monoclinic Th2C2Te (C2/c, no. 15); r2SCAN meta-GGA; phonon mean free path at which the normalized cumulative κ_L reaches 0.5 (BTE with r2SCAN, T = 300 K) 29.6 nm; four-phonon scattering fraction for heat-carrying modes at 300 K from the Boltzmann transport equation with r2SCAN 9.0 %
CrSCl (Pmmn); r2SCAN+rVV10; phonon mean free path at which the normalized cumulative κ_L reaches 0.5 (BTE with r2SCAN, T = 300 K) 37.9 nm; four-phonon scattering fraction for heat-carrying modes at 300 K from the Boltzmann transport equation with r2SCAN 9.0 %
monoclinic Ba2SiSb4 (C2/m, no. 12); r2SCAN meta-GGA; phonon mean free path at which the normalized cumulative κ_L reaches 0.5 (BTE with r2SCAN, T = 300 K) 18.7 nm; four-phonon scattering fraction for heat-carrying modes at 300 K from the Boltzmann transport equation with r2SCAN 8.1 %